Calculated properties

| Compound | Symmetry | Method | Electron-phonon coupling constant λ | Electrons' mean free path at 300 K [nm] |
|---|---|---|---|---|
| TiNbNi | Ima2 | DFT (r2SCAN) | 0.643 | 1.878 |